## hexagonal Al2AuCuO4 (#187), holes
r2SCAN with spin–orbit coupling results
remark: The undoped crystal's own electrons and holes change the coefficient by 10 μV/K or more up to 10¹⁸ per cm³ at 900 K, and the second set's often at heavier doping and lower temperature too. Those values hang on the gap, and on giving electrons and holes the same relaxation time. r2SCAN usually makes a gap too narrow. HSE06 gives these bands a gap of 2.11 eV
Seebeck coefficient at 900 K (doping 1e+18 per cm³): 768 μV/K
Seebeck coefficient at 900 K (doping 1e+19 per cm³): 585 μV/K
Seebeck coefficient at 900 K (doping 1e+20 per cm³): 388 μV/K
Seebeck coefficient at 900 K (doping 1e+21 per cm³): 200 μV/K

## Ni3Ta2S8 (Pbam, orthorhombic), Tm substituting for Ni, at (x, y, z) = (0.15, 0.27, 0), Wyckoff 4g
hybrid DFT (HSE06) results
remark: further charges may be stable; 4f levels left out
transition level above valence band (+1/0): 0.96 eV
transition level below conduction band (+1/0): 0.13 eV